Simulation summary

## Hg4Zn2S3Se3 (P3m1)
HSE results
volume of the unit cell (Z = 1): 306.8 Å³
volume per atom: 25.57 Å³

## CrVO₄ (Cmmm, #65)
GGA-PBE results
volume of the unit cell: 117.5 Å³
number of atoms in the cell: 12
volume per atom: 9.790 Å³